| Crystal | Symmetry | System | Theory | Result |
|---|---|---|---|---|
| Na2O3Pt | Fddd, no. 70 | electron carriers | HSE06 + SOC | thermopower S with 1e+18 carriers/cm³ at 300 K -619 μV K⁻¹; thermopower S with 1e+19 carriers/cm³ at 300 K -422 μV K⁻¹; thermopower S with 1e+20 carriers/cm³ at 300 K -232 μV K⁻¹; thermopower S with 1e+21 carriers/cm³ at 300 K -88 μV K⁻¹ |
| In3Nb | Fmmm, no. 69 | - | r²SCAN | atomic volume 20.8 Å³/atom |
| AuRh2Zr | P4/mmm, no. 123 | at the lattice parameters of ZrRh2Cu | r²SCAN | lowest Γ-point phonon frequency excluding acoustic modes (imaginary reported as negative) 144.6 cm⁻¹ |
| Br2Cl4PtTl2 | I4/mmm, no. 139 | - | r²SCAN | ΔHf -0.94 eV atom⁻¹ |